Compound & Symmetry & System & Functional & Remark & Result \\
\hline
cubic Dy$_{2}$O$_{3}$ & - & O vacancy (VO) & DD-RSH-CAM & - & zero phonon line (hole capture at charge +1) 4.14 eV; relaxation energy (hole capture at charge +1) 0.99 eV; mean phonon energy (hole capture at charge +1) 49 meV; lower bound on the Huang Rhys factor (hole capture at charge +1) 20.2; classical barrier to nonradiative capture (hole capture at charge +1) 2.52 eV; emission peak if radiative (hole capture at charge +1) 3.15 eV \\
Rb$_{2}$U$_{3}$TaO$_{12}$ & C2/m & - & r2SCAN+U & - & electron mass (along b) 12 m_e \\
V6MoFe5 & Immm & - & DFT-r2SCAN & - & resistivity times mean free path along worst axis 12.5 ×10⁻¹⁶ Ω m²; spin polarisation of current 16 % \\
TaMnAl & Cmcm & - & DFT-r2SCAN & - & largest atomic moment 3.04 μB; magnetisation 0.00 T; size of the spin polarisation at Fermi level 0.00 %; lead of parallel spins over the best other order -221 meV per magnetic atom \\
Ba$_{3}$SiO$_{5}$ & I4/mcm & - & DFT-r2SCAN & - & mean electronic relative permittivity 3.554; long-wavelength refractive index (mean over directions) 1.885; birefringence (extraordinary less ordinary index) -0.011 \\
monoclinic HfO$_{2}$ & - & In-on-Hf substitution complexed with a N-on-O substitution (InHf–NO) & DFT-HSE06 & - & net spin moment (charge +4) 0 μB; net spin moment (charge +3) 1 μB; net spin moment (charge +1) 1 μB; net spin moment (charge -2) 0 μB \\
stannite-type Cu$_{2}$CdSnSe$_{4}$ & - & Cu vacancy (VCu), in the growth that favours it most & r2SCAN with HSE06 band edges & - & formation energy with Fermi level in mid gap 0.38 eV \\
NaLi3Sr2S4 & Cm & - & DD-RSH-CAM & - & calculated smallest direct gap 5.522 eV \\
Sr3SiO5 & P4/ncc & neutral Sr vacancy, site 8f at 0.06 0.94 0.25, Sr-rich & DFT-r2SCAN & - & unrelaxed formation energy 9.41 eV \\
melt-quenched amorphous (Ta$_{2}$O$_{5}$)$_{0.331}$(WO$_{3}$)$_{0.496}$(Nb$_{2}$O$_{5}$)$_{0.173}$ & - & - & r2SCAN+rVV10 & a learned potential made the glass & density 5.674 g/cm³; Young's modulus 61.180 GPa; mean coordination of the cations 5.451; mean bond length 1.922 Å; formation energy -2.670 eV/atom \\
MnRu & Pm$\bar{3}$m & - & DFT-r2SCAN & - & elastic constant (C11) 302 GPa; elastic constant (C12) 159 GPa; elastic constant (C44) 155 GPa \\
Ag$_{2}$Mn$_{3}$O$_{8}$ & C2/m & - & r2SCAN+U & - & site moments (Ag) -0.37 μB \\
MnAl$_{6}$C$_{4}$ & P$\bar{3}$m1 & - & DFT-r2SCAN & - & bulk modulus 132 GPa \\
Sr$_{2}$AgSn$_{3}$ & Pmm2 & - & DFT-r2SCAN & - & states at Fermi level with spin-orbit coupling 0.34 per eV per atom \\
ordered BaGa$_{1.5}$Al$_{0.5}$ & Cm & - & DFT-r2SCAN & - & electrons per atom (filled shells, Al 3p) 2.4; band centre from the Fermi level (filled shells, Al 3p) -2.65 eV \\
Mn2Pt3Cu & Pmmm & - & r2SCAN with spin–orbit coupling & - & orbital moments (spins along c, Cu) 0.009 μB; orbital moments (spins along a, Cu) 0.002 μB \\
I4/mmm In(001) on top of F$\bar{4}$3m AgI(100) & - & - & r2SCAN+rVV10 & - & shortest distance across 2.88 Å; interface dipole -1.13 eV \\
Ba(PF$_{6}$)F & P$\bar{1}$ & F vacancy (VF), site 2i at 0.28 0.59 0.59 & r2SCAN with HSE06 band edges & - & transition level above valence band (+1/-1) 5.21 eV; transition level below conduction band (+1/-1) 3.47 eV \\
ZnAl2Se4 & I-4 & (101) surface & r2SCAN+rVV10 & - & surface energy 0.77 J/m2 \\
ScSbNi2O6 & R3 & -1.5% biaxial strain in the (11-20) plane, other dimensions held & GW (G0W0 from r2SCAN) & not the ground state & calculated band gap 4.14 eV \\
RbPt$_{2}$S$_{3}$ & R$\bar{3}$m & As-on-S substitution (AsS) & r2SCAN with HSE06 band edges & - & transition level above valence band (+1/0) 0.63 eV; transition level below conduction band (+1/0) 1.54 eV; transition level above valence band (0/-1) 1.12 eV; transition level below conduction band (0/-1) 1.05 eV \\
VSb$_{3}$(PO$_{4}$)$_{6}$ & R3 & - & r2SCAN+U & - & volume 13.1 Å³/atom \\
(100) LaSe$_{2}$ surface & P2$_{1}$/c & Se termination above La & r2SCAN+rVV10 & - & surface energy 0.65 J/m2 \\
ordered Zr$_{0.5}$Ti$_{0.5}$Te$_{2}$ & C2/m & - & r2SCAN+rVV10 & - & field gradient Vzz (Zr) -4.70 ×10²¹ V/m²; field gradient's asymmetry (Zr) 0.11; quadrupole coupling size (Zr) 20.0 MHz; highest NQR line (Zr) 5.98 MHz; field gradient Vzz (Ti) -2.43 ×10²¹ V/m²; field gradient's asymmetry (Ti) 0.09 \\